Within DFT (PBE), HoHg₂ in P6/mmm is found to have a volume of the unit cell (3 atoms) of 72.21 Å³.